compound	symmetry	system	theory	remark	result
Ge1 Hf1 Te4	#36	-	HSE06 + spin-orbit coupling	-	undoped Seebeck coefficient (c, 300 K) 314 μV/K; undoped Seebeck coefficient (c, 600 K) 171 μV/K; undoped Seebeck coefficient (c, 900 K) 112 μV/K
In2 La1 Pt1	#63	-	r2SCAN	-	unscreened plasma energy of free electrons 3.43 eV; least unscreened plasma energy over polarisations 3.14 eV; lowest plasmon 12.25 eV; sunlight absorbed by an opaque piece 44 %; daylight through a 10 nm film 21 %; width of hyperbolic range 0.00 eV
CsCl-type VRu	-	at 600 K	r2SCAN	-	median free path (heat carriers) 4.8 nm; median speed (heat carriers) 2.4 km/s; median lifetime (heat carriers) 2.1 ps
Co2B	Pnma	(001) surface, ending in Co over B	r2SCAN	-	outer atoms move out from slab middle (Co) -0.15 Å
Li2Zr(PO4)2	P-3	-	r2SCAN	-	mean electron effective mass 8.40 m_e
Sb1 Sc1 Se3	#160	hole carriers	HSE06 + spin-orbit coupling	-	highest power factor over relaxation time (300 K) 4.3 ×10¹⁰ W/(m K² s); highest power factor over relaxation time (600 K) 13 ×10¹⁰ W/(m K² s); highest power factor over relaxation time (900 K) 22 ×10¹⁰ W/(m K² s)
C30H22F10N2O4	#2	-	r2SCAN+rVV10	-	electron density of states mass 9.4 m_e; effective density of conduction states at 300 K 7.3e+20 per cm³; distance to the next conduction band 1.15 eV; hole mass 27 m_e; hole density of states mass 16 m_e; effective density of valence states at 300 K 1.6e+21 per cm³
Ba2 In3 Sn4 Zn1	#115	-	r2SCAN	-	interband ε2 (0.5 eV) 53; interband ε2 (0.75 eV) 29; interband ε2 (1 eV) 20; interband ε2 (1.25 eV) 22; interband ε2 (1.5 eV) 20; interband ε2 (2 eV) 28
Li3 Na1 O2	#115	-	PBEsol	doubtful: the cell is unstable against strain in DFT	elastic constant C11 116.3 GPa; elastic constant C12 72.57 GPa; elastic constant C13 23.57 GPa; elastic constant C33 166.3 GPa; elastic constant C44 -45.10 GPa
KBiW2O8	C2/c	at 300 K	r2SCAN	-	frequency below which heat is carried in 100 nm grains (50%) 71 cm-1; frequency below which heat is carried in 100 nm grains (90%) 438 cm-1
In1 La1 Pd1 Pt1	#186	(10-10) facet, 12.0 Å film	r2SCAN	-	calculated band gap 0.00 eV
KReO4	I41/a	-	PBEsol	-	calculated widest gap near the Fermi level 4.176 eV; calculated gap between filled and empty levels 4.176 eV